Simulation summary

## strontium phosphide SrP3 (space group C2/m, no. 12), self-trapped hole polaron
r2SCAN results
remark: no self-trapped carrier was found
stabilisation energy of the self-trapped state: 0.00 eV

## barium scandium oxide Ba2ScO4 (space group I4/mmm, no. 139), neutral barium vacancy, barium-rich environment
r2SCAN results
unrelaxed E_form: 9.40 eV
ΔM_net: 0.0 μ_B

## alpha-quartz GeO2 (space group P3121)
r2SCAN results
computed band-gap energy: 4.2 eV
expt.: band gap 6.6 eV (hexagonal, quartz type)

## SrCa3Ag (space group Cm)
r2SCAN results
number of electrons outside the atoms per formula unit: 0.03

## MgSc2CAs (space group P4/mmm, no. 123), at the lattice parameters of MgSc2CSb
HSE06 results
lowest zone-centre optic mode frequency (negative when imaginary): 86.64 cm^-1

## Y4TeSe5 (space group C2/m, no. 12), at a temperature of 300 K
r²SCAN+rVV10 results
frequency ω at which the normalized cumulative κL reaches 50%: 46 cm^-1
frequency ω at which the normalized cumulative κL reaches 90%: 126 cm^-1

## tantalum niobium telluride Ta2Nb3Te4 (space group C2/m, no. 12), (10-1) surface plane
r2SCAN results
γ_surf: 0.3 J m⁻²

## strontium gallium tantalum oxide SrGaTaO5 (space group C2/c, no. 15), fluorine substituting for oxygen, 4e Wyckoff site, (x, y, z) = (0, 0.06, 0.25)
r²SCAN with HSE06 band edges results
remark: further charges may be stable
number of unpaired electrons in the +1 charge state: 0.00
number of unpaired electrons in the 0 charge state: 1